Q: What does r2SCAN with spin–orbit coupling give for electrons in CuCoPtS4 (space group Imma) (remark: The undoped crystal's own electrons and holes change the coefficient by 10 μV/K or more up to 10¹⁸ per cm³ at 600 K and up to 10¹⁹ at 900 K, and the second set's often at heavier doping and lower temperature too. Those values hang on the gap, and on giving electrons and holes the same relaxation time. r2SCAN usually makes a gap too narrow. HSE06 gives these bands a gap of 1.16 eV)?
A: The Seebeck coefficient at 600 K (doping 1e+18 per cm³) is -609 μV/K, the Seebeck coefficient at 600 K (doping 1e+19 per cm³) is -509 μV/K, the Seebeck coefficient at 600 K (doping 1e+20 per cm³) is -317 μV/K and the Seebeck coefficient at 600 K (doping 1e+21 per cm³) is -151 μV/K.

Q: What does r2SCAN+rVV10 give for Bi2InTe4 (space group R-3m)?
A: The electrons per atom (filled shells, Te 5s) is 1.8, the band centre from the Fermi level (filled shells, Te 5s) is -11.27 eV, the electrons per atom (filled shells, Te 5p) is 4.3 and the band centre from the Fermi level (filled shells, Te 5p) is -2.81 eV.

Q: What does DFT (r2SCAN) give for PrGdCu2O2S2 (space group P4mm) (remark: 4f levels left out)?
A: The energy above hull is 15 meV/atom, the density is 6.74 g/cm³ and the net moment without the 4f moments of Pr is 0.00 μB per formula unit.

Q: What does r2SCANh give for Zn₃Be₈GaTe₁₂ (space group P1)?
A: The calculated band gap with spin-orbit coupling is 1.00 eV, the density is 5.25 g/cm³ and the energy above competing phases is 64 meV/atom.

Q: What does PBEsol with spin–orbit coupling give for Rh₃Te₈ (space group R3̄)?
A: The resistivity rise at 300 K is 0.35 % per K, the resistivity at 77 K is 13 μΩ cm, the resistivity of 8nm wire along best of three axes at 300 K is 86 μΩ cm, the current weighted mean free path at 300 K is 6.8 nm, the Drude lifetime at 300 K is 12 fs and the electronic thermal conductivity by Wiedemann Franz at 300 K is 11 W/(m K).

Task: estimate the r2SCAN+rVV10 result for RbK₂Br₃ (space group P3̄m1).
Answer: electron effective mass 0.39 electron masses

Task: estimate the MS0 result for a MgZn₂Se₂Te(010) slab (space group Cm) (6.2 Å slab).
Answer: calculated band gap 2.6 eV

Task: estimate the DFT (r2SCAN) result for Ba₄HfNb₉O₁₈ (space group P4/mmm).
Answer: resistivity times mean free path along worst axis 726 ×10⁻¹⁶ Ω m²